First-principles data

the P-3m1 HfS2 (0001)/F-43m CdSe (110) interface was studied in r2SCAN+rVV10 with HSE06 band edges, where its valence band discontinuity ΔEv (positive if higher in HfS2) equals -0.48 eV and its conduction band discontinuity ΔEc (positive if higher in HfS2) equals -0.03 eV.

Within r2SCAN+rVV10 with HSE06 band edges, the P-4m2 CdZnTe2 (100) [zincblende (110)]/P-3m1 HfSe2 (0001) interface is found to have a valence band discontinuity ΔEv (positive if higher in CdZnTe2) of 0.503 eV and a conduction band discontinuity ΔEc (positive if higher in CdZnTe2) of 1.03 eV.

Within r2SCAN+rVV10 with HSE06 band edges, the R-3 MgTiO3 (10-14)/Ia-3 Dy2O3 (110) interface (remark: 4f levels left out) is found to have a valence band discontinuity ΔEv (positive if higher in MgTiO3) of -1.09 eV and a conduction band discontinuity ΔEc (positive if higher in MgTiO3) of -1.32 eV.

the C2/m Ga4GeO8 (20-1)/P6_3/mmc BaAgP (0001) interface was studied in r2SCAN+rVV10 with HSE06 band edges, where its valence band discontinuity ΔEv (positive if higher in Ga4GeO8) equals -4.95 eV and its conduction band discontinuity ΔEc (positive if higher in Ga4GeO8) equals -1.44 eV.

the Fm-3m NaCl (100)/I4/m Ga2Te5 (101) interface was studied in r2SCAN+rVV10 with HSE06 band edges, where its valence band discontinuity ΔEv (positive if higher in NaCl) equals -2.19 eV and its conduction band discontinuity ΔEc (positive if higher in NaCl) equals 3.00 eV.